Compound  Symmetry  System  Functional  Maximum local spin moment [μB]
monoclinic potassium tetrafluoromanganate(III) (KMnF4)  P2_1/c, No. 14  (010) surface plane, 3.8 Å slab  DFT (PBEsol)  3.222
trigonal Cs2LiCoF6  P-3m1, No. 164  -  LDA+U  3.113